Simulation summary

formula & symmetry & case & functional & result \\
\hline
thallium gold tantalum sulfide (Tl$_{2}$AuTaS$_{4}$) & Fddd, no. 70 & - & r²SCAN+rVV10 & electron occupation of the 3p subshell per sulfur atom 4.5; VBM-referenced center of mass of the occupied S 3p partial DOS -2.55 eV \\
Ru4Ni3 & C2/m & (001) surface, 15.2 Å film & LDA & average DOS within approximately ±0.2 eV of the Fermi level 1.188 states/eV per atom \\
Mg-Pd-Ga compound Mg$_{6}$PdGa & I4/mmm, no. 139 & - & r2SCAN & Pd 4d contribution to N(E$_{F}$) in states per eV per Pd atom 0.13; Ga 4s contribution to N(E$_{F}$) in states per eV per Ga atom 0.092; Ga 4p contribution to N(E$_{F}$) in states per eV per Ga atom 0.46 \\
Tl2PrNdS4 & P2/m & - & r²SCAN+rVV10 & average atomic basin volume of thallium from Bader analysis 30.5 Å3; average atomic basin volume of praseodymium from Bader analysis 19.9 Å3; average atomic basin volume of neodymium from Bader analysis 19.2 Å3; average atomic basin volume of sulfur from Bader analysis 30.7 Å3 \\
ruthenium iridium boride (RuIrB$_{2}$) & P$\bar{6}$m2, no. 187 & - & r2SCAN & elastic constant C$_{11}$ 429 GPa; elastic constant C$_{12}$ 306 GPa; elastic constant C$_{13}$ 178 GPa; elastic constant C$_{33}$ 795 GPa; elastic constant C$_{44}$ 155 GPa \\
lanthanum gadolinium oxide (La$_{13}$Gd$_{3}$O$_{24}$) & C2, no. 5 & at a temperature of 600 K & r2SCAN & lattice thermal conductivity 3.2 W/(m K); lattice thermal conductivity without isotope scattering 3.2 W/(m K); κ$_{L}$ at 100 nm grain size 2.3 W/(m K); phononic thermal diffusivity 1.4 mm²/s; C$_{V}$ per unit volume 2.23 MJ/(m³ K); mode-heat-capacity-weighted average anharmonic linewidth as a percentage of frequency 5.1 \\
sillenite Bi$_{12}$TiO$_{20}$ & - & Sn-on-Bi substitution & r²SCAN with HSE06 band edges & charge-state transition level (−/+) referenced to the VBM 2.09 eV; charge-state transition level (−/+) under the CBM 1.44 eV \\
thallium calcium telluride (Tl$_{2}$Ca$_{2}$Te$_{3}$) & R$\bar{3}$m, no. 166 & - & r2SCAN & K$_{0}$ 24 GPa \\
Na$_{3}$In$_{3}$Se$_{2}$S$_{4}$ & C2/m, no. 12 & - & r2SCAN & average electronic part of the relative permittivity 5.729; direction-averaged n(0) 2.394 \\
I4/mcm Ta2Si(211) on Im-3m W(110) & - & - & r²SCAN+rVV10 & W$_{sep}$ 5.70 J/m2; shortest interatomic distance across the interface 2.44 Å; ΔΦ (Ta$_{2}$Si relative to W) -0.444 eV \\
aluminum germanide (Al$_{6}$Ge$_{5}$) & R$\bar{3}$c, no. 167 & - & r2SCAN & Fröhlich-model mass m* of valence-band holes 0.47 m_e; electron effective mass in the Fröhlich model 0.23 m_e \\
NH$_{4}$Gd(C$_{2}$O$_{4}$)$_{2}$·H$_{2}$O & P2/c, no. 13 & - & r²SCAN+rVV10 & average vibrational frequency of the nitrogen atoms 591 cm-1; average vibrational frequency of the hydrogen atoms 1710 cm-1; average vibrational frequency of the gadolinium atoms 142 cm-1; average vibrational frequency of the carbon atoms 968 cm-1; average vibrational frequency of the oxygen atoms 498 cm-1 \\
strontium aluminum phosphide (Sr$_{3}$Al$_{2}$P$_{4}$) & C2/c, no. 15 & P on the Al site & HSE06 & charge-state transition level (0/2+) referenced to the VBM 0.81 eV; charge-state transition level (0/2+) under the CBM 1.17 eV; charge-state transition level (2−/0) referenced to the VBM 1.64 eV; charge-state transition level (2−/0) under the CBM 0.34 eV \\
GdCu4In & F-43m & (110) surface, ending in half a plane of Cu over GdCu2In & r2SCAN & magnetization integrated within the sphere around each topmost Gd atom 7.08 μ_B \\
NiSbAsO$_{6}$ & P$\bar{3}$1c, no. 163 & - & r²SCAN+U & gravimetric heat capacity at constant volume (298 K) 0.448 kJ/(kg K) \\
PtO$_{2}$N$_{2}$ & R$\bar{3}$m, no. 166 & O vacancy defect, at the chemical potentials of the host's decomposition phases & r²SCAN+rVV10 with HSE06 band edges & defect formation energy at mid-gap 1.46 eV \\
CsGeBr2F & Cm & - & r²SCAN+rVV10 & energy separation ΔE to the next valence band 1.85 eV \\
BaNdGaO4 & I4mm & - & r2SCAN & K$_{0}$ 142 GPa \\
inverse perovskite Ti$_{3}$InN(110) on hexagonal WS$_{2}$(0001) & - & - & r²SCAN+rVV10 & shortest interatomic distance across the interface 2.32 Å; dipole potential step across the interface -1.04 eV \\
ZrGeTe3Se & Cmc21 & - & HSE06+SOC & Seebeck coefficient along a at zero doping and T = 600 K -217 μV/K; Seebeck coefficient along a at zero doping and T = 900 K -117 μV/K; undoped b-axis Seebeck coefficient at 600 K 160 μV/K; undoped b-axis Seebeck coefficient at 900 K 124 μV/K; undoped c-axis Seebeck coefficient at 600 K 120 μV/K; undoped c-axis Seebeck coefficient at 900 K 92 μV/K \\
trigonal MgCl$_{2}$(0001) on zircon-type CaCrO$_{4}$(100) & - & - & r²SCAN+rVV10 & W$_{sep}$ 0.224 J/m2; shortest interatomic distance across the interface 3.05 Å; dipole potential step across the interface -0.101 eV \\
I-4 ZnIn2Se4(100) on P4/nmm LaSF(001) & - & - & r²SCAN+rVV10 with HSE06 band edges & barrier height for holes going from ZnIn$_{2}$Se$_{4}$ to LaSF -0.08 eV; barrier height for electrons going from LaSF to ZnIn$_{2}$Se$_{4}$ -0.61 eV \\
Zr-Pt-Au compound Zr$_{2}$PtAu & P2$_{1}$/m, no. 11 & - & r2SCAN & bulk resistivity times mean free path along the axis where the product is largest 25.5 ×10⁻¹⁶ Ω m² \\
La$_{4}$BiPS$_{2}$ & P2/m, no. 10 & - & r²SCAN+rVV10 & K$_{0}$ 73 GPa \\
Bi$_{2}$TeO$_{6}$ & P2$_{1}$/c, no. 14 & electrons in the conduction band & r²SCAN+SOC & Seebeck coefficient at 600 K and a carrier concentration of 1e+18 cm⁻³ -758 μV/K; Seebeck coefficient at 600 K and a carrier concentration of 1e+19 cm⁻³ -559 μV/K; Seebeck coefficient at 600 K and a carrier concentration of 1e+20 cm⁻³ -361 μV/K; Seebeck coefficient at 600 K and a carrier concentration of 1e+21 cm⁻³ -165 μV/K \\
NiAuZn3 & P21/m & - & r2SCAN & reflectance (λ = 450 nm) 60 %; reflectance (λ = 550 nm) 57 %; reflectance (λ = 633 nm) 60 %; reflectance (λ = 650 nm) 61 % \\
Mg$_{7}$SiN$_{6}$ & Ibam, no. 72 & - & r2SCAN & phonon frequency ω of the mode with the highest Raman intensity 380 cm-1; percent of the area under the Raman spectrum due to the strongest band 25; scattering efficiency per unit path length and solid angle of the strongest Raman peak 170 ×10⁻⁹ per cm per sr; sum of the scattering efficiencies of all Raman lines 700 ×10⁻⁹ per cm per sr; Tr(ε$_{∞}$)/3 4.84 \\
CsPbIBr$_{2}$ & Pnma, no. 62 & - & r²SCAN+rVV10 & weighted surface energy of the Wulff shape 0.23 J/m2; Wulff area fraction of the main facet family 20 %; flatness of the crystal's equilibrium form 1.01; equilibrium crystal shape (ECS) elongation 1.02; sphericity of the Wulff shape 0.94; 5 nm particle formation energy -1.308 eV/atom \\
Y3Ir2Pd & Cmmm & neutral Pd-on-Ir antisite, 24-atom cell & v2-sregTM & average DOS within approximately ±0.4 eV of the Fermi level 0.482 states/eV per atom \\
CsMnMo2O8 & C2/m & - & r²SCAN+SOC & manganese orbital moment m$_{orb}$ for the [1 −0.02 0.44] spin direction -0.030 μ_B \\
VMoO5 & P4/n & - & r²SCAN+U+rVV10 & sum of the elastic compliance constants s$_{11}$ and s$_{12}$ at 0 K 10.6 1/TPa; elastic compliance constant s$_{13}$ at T = 0 K -7.12 1/TPa; elastic compliance constant s$_{33}$ at T = 0 K 39.7 1/TPa \\
potassium mercury antimonide (K$_{4}$HgSb$_{2}$) & R$\bar{3}$m, no. 166 & - & PBEsol & ΔE$_{f}$ -0.43 eV/atom \\